Calculated properties

Calculations on the ordered Mg₀.₂Cd₀.₈S (110) surface (I4̄) (terminated by a half layer of S, with Cd, S and Cd beneath, from the bulk band edges) with HSE06 yield a surface ionization energy of 7.37 eV.

Calculations on double perovskite Ca₂GaTaO₆ with r2SCAN yield a field gradient Vzz (Ca) of -2.16 ×10²¹ V/m², a field gradient's asymmetry (Ca) of 0.32, a quadrupole coupling size (Ca) of 2.13 MHz, a highest NQR line (Ca) of 0.452 MHz, a field gradient Vzz (Ga) of -0.61 ×10²¹ V/m² and a field gradient's asymmetry (Ga) of 0.33.

With HSE06, we obtain for HfTcPtAl (F4̄3m) a calculated least direct gap of 0.50 eV, a calculated band gap with spin-orbit coupling of 0.42 eV and a calculated least direct gap with spin-orbit coupling of 0.42 eV.

With r2SCAN, we obtain for Pd₄CuAg (P4/mmm) a colour CIELAB (L*) of 84, a colour CIELAB (a*) of 0.00, a colour CIELAB (b*) of 5 and a colour CIELAB (C*) of 5.

With r2SCAN, we obtain for LiCdPSe₄ (I4̄) a calculated smallest direct gap of 2.489 eV.

With r2SCAN, we obtain for Mg₃In₃Ga₂ (C2/m) a width of hyperbolic range of 0.00 eV and a mean interband ε2 from 800 to 2500 nm of 93.

With PET-OMat-S (machine-learned potential), we obtain for Ir2PdGa3 (P4/mmm) a lowest optical phonon at the zone centre (negative if imaginary) of 46.64 cm⁻¹.

With r2SCAN, we obtain for K₃Sr₂PaO₆ (C2/m) an electron density of states mass of 15 m_e, an effective density of conduction states at 300 K of 1.4e+21 per cm³, a distance to the next conduction band of 0.56 eV, a hole mass of 8.6 m_e, a hole density of states mass of 15 m_e and an effective density of valence states at 300 K of 1.5e+21 per cm³.

Calculations on Zn₂HgSe₂Te (Cm) ([100], [010] shear strain component = +2.25%) with r2SCAN yield an energy relative to the unstrained cell of 0.844 meV/atom and a shear stress of 0.480 GPa.

With MACE-MPA-0 (machine-learned potential), we obtain for WSe₃ (Im3̄) ((001) in-plane biaxial strain of -1%) (remark: without LO-TO splitting) a highest zone-center phonon frequency of 236 cm-1.

With r2SCAN, we obtain for the La₃CS₂ (001) surface (Fddd) (S-terminated, with C beneath) a work function of 2.12 eV.

With r2SCAN, we obtain for Sc₄CoNi₂Zn (R3̄m) a mean Bader basin volume (Sc) of 11.2 Å³, a mean Bader basin volume (Co) of 21.1 Å³, a mean Bader basin volume (Ni) of 21.9 Å³ and a mean Bader basin volume (Zn) of 21.4 Å³.

With r²SCAN + spin-orbit coupling, we obtain for electrons in Au2S (Pn-3m) a Seebeck coefficient at 300 K (doping 1e+18 per cm³) of -412 μV/K, a Seebeck coefficient at 300 K (doping 1e+19 per cm³) of -230 μV/K, a Seebeck coefficient at 300 K (doping 1e+20 per cm³) of -123 μV/K and a Seebeck coefficient at 300 K (doping 1e+21 per cm³) of -43 μV/K.

Calculations on interstitial Hf in HfZr3O8 (P1) with r²SCAN with HSE06 band edges (remark: further charges may be stable) yield a transition level above valence band (+4/+2) of 3.67 eV, a transition level below conduction band (+4/+2) of 1.87 eV, a transition level above valence band (+2/+1) of 4.00 eV, a transition level below conduction band (+2/+1) of 1.54 eV, a transition level above valence band (+1/0) of 4.16 eV and a transition level below conduction band (+1/0) of 1.38 eV.

Calculations on KAgThS₃ (Cmcm) with HSE06 yield a calculated least direct gap of 3.40 eV.

In the lab, As2S3 (P21/c) shows a formation enthalpy of -85.8 kJ/mol (α, orpiment, 298.15 K). With B3LYP, we obtain for orpiment (As₂S₃) (remark: it relaxed far from the starting structure) a formation energy of -0.16 eV/atom.

With r2SCAN, we obtain for Rb2AgAlH6 (I4/mmm) an electron density of states mass of 3.0 m_e, an effective density of conduction states at 300 K of 1.3e+20 per cm³, a distance to the next conduction band of 2.18 eV, a hole mass of 0.49 m_e, a hole density of states mass of 0.87 m_e and an effective density of valence states at 300 K of 2e+19 per cm³.

With r²SCAN+rVV10, we obtain for CaInGaBi (Pmmm) a calculated band gap with spin-orbit coupling of 0.00 eV.

Calculations on Sr₂Ca₃Bi₄ (P2₁/c) with r²SCAN+rVV10 yield a calculated band gap of 0.06 eV.

Calculations on ordered PtSe₀.₅S₀.₅ (P4/mmm) with AM05 yield a volume of 16.8 Å³/atom.

With PBEsol, we obtain for gahnite (ZnAl₂O₄) (-0.5% uniaxial deformation along [110]) a calculated smallest direct gap of 3.962 eV.

Calculations on RbPaNb₂O₈ (P3̄m1) with r2SCAN yield a field gradient Vzz (Rb) of -3.36 ×10²¹ V/m², a field gradient's asymmetry (Rb) of 0.00, a quadrupole coupling size (Rb) of 10.8 MHz, a highest NQR line (Rb) of 5.42 MHz, a field gradient Vzz (Pa) of -23.9 ×10²¹ V/m² and a field gradient's asymmetry (Pa) of 0.00.

Calculations on CsI2Br (Pnma) with r²SCAN+rVV10 yield a mean electron effective mass of 2.30 m_e.

With PBEsol, we obtain for Ti₅NiGa₄ (P4/mmm) an elastic constant C33 of 203.2 GPa, an elastic constant C44 of 106.8 GPa, a Poisson's ratio (Hill average) of 0.280, a longitudinal speed of sound in a polycrystal of 5.930 km/s, a transverse speed of sound in a polycrystal of 3.280 km/s and an elastic Debye temperature of 444.7 K.

With r2SCAN, we obtain for MnNiCuAl (F-43m) a reflectance (450 nm) of 42 %, a reflectance (550 nm) of 45 %, a reflectance (633 nm) of 48 % and a reflectance (650 nm) of 49 %.

Calculations on YbNiAl₂ (Cmcm) with r2SCAN yield an absorption of a small sphere in water (400 to 700 nm) of 17 μm²/μm³ and an absorption of a small sphere in water (700 to 1350 nm) of 6.4 μm²/μm³.

With r2SCAN, we obtain for CaPd₂Si₃ (C2/m) a formation energy of -0.56 eV/atom.

Calculations on Mn₃Ru₄Al (Pmmm) with r2SCAN yield an interband ε2 (0.5 eV) of 66, an interband ε2 (0.75 eV) of 74, an interband ε2 (1 eV) of 54, an interband ε2 (1.25 eV) of 40, an interband ε2 (1.5 eV) of 32 and an interband ε2 (2 eV) of 25.

With r2SCAN, we obtain for Y₂AgZn₇ (P4̄m2) an interband ε2 (0.5 eV) of 79, an interband ε2 (0.75 eV) of 48, an interband ε2 (1 eV) of 30, an interband ε2 (1.25 eV) of 19, an interband ε2 (1.5 eV) of 11 and an interband ε2 (2 eV) of 7.6.

Calculations on SnGeSi₄N₈ (I4̄) with HSE06 yield a lattice constant a of 6.635 Å and a lattice constant c of 6.740 Å.

With r2SCAN, we obtain for Ca5Si2As6 (Pbam) an electron density of states mass of 0.19 m_e, an effective density of conduction states at 300 K of 2.1e+18 per cm³, a distance to the next conduction band of 0.38 eV, a hole mass of 0.48 m_e, a hole density of states mass of 2.0 m_e and an effective density of valence states at 300 K of 7.1e+19 per cm³.

With HSE06, we obtain for ordered InTe₀.₅S₂.₅ (Pnma) (carriers: electrons) an electron mass in HSE06, in the lightest direction of 0.26 mₑ, an electron mass in HSE06, in the heaviest direction of 12.5 mₑ, an assured density-of-states mass of the electrons in HSE06 of 1.29 mₑ, a complexity factor of the electrons in HSE06 of 3.4, an assured complexity factor of the electrons in HSE06 of 3.4 and a least vertical distance from the electrons' band to the next, near its edge, in HSE06 of 0.00 eV.